Computed values

Crystal, Space group, System, Theory, Remark, Result
lithium titanium oxide Li2Ti6O13, "C2/m, No. 12", Li vacancy, r2SCAN with HSE06 band edges, -, unpaired electrons (charge +2) 1; unpaired electrons (charge +1) 0.00; unpaired electrons (charge -1) 0.00
zinc beryllium sulfide ZnBeS2, "Cm, No. 8", "bands: hse06, direction: fastest, kelvin: 300, field: 100, length: 50", ensemble Monte Carlo (on r2SCAN's valleys corrected by HSE06), -, electron mobility along the field by Monte Carlo 200 cm²/(V s)
ordered LaIn0.5Ga0.5, "P4/mmm, No. 123", "Cu dopant on a Ga site, 1 in 8", r2SCAN+SOC, doubtful: it includes the strain energy of another functional's geometry, substitution energy 1.09 eV
V4CrPt5, P4/mmm, -, DFT-r2SCAN, -, "sizes of spin moments (with spin-orbit coupling, Cr) 3.13 μB"
Ca-Mg-Ag compound Ca6MgAg5, "P2/m, No. 10", -, DFT-r2SCAN, -, nearest neighbours (Ca–Ag) 3.13 Å; nearest neighbours (Ca–Mg) 3.28 Å
I41/amd Mo2N(001) on R3m Sb2TeSe2(0001), -, -, r2SCAN+rVV10, -, shortest distance across 2.83 Å
nickel zinc germanide Ni8ZnGe2, "C2/m, No. 12", -, DFT-r2SCAN, -, colour CIELAB (L*) 80; colour CIELAB (a*) 2; colour CIELAB (b*) 7; colour CIELAB (C*) 8
Ba-Cu-Al compound BaCu9Al4, "I4/mcm, No. 140", -, DFT-r2SCAN, -, volume 14.9 Å³ per atom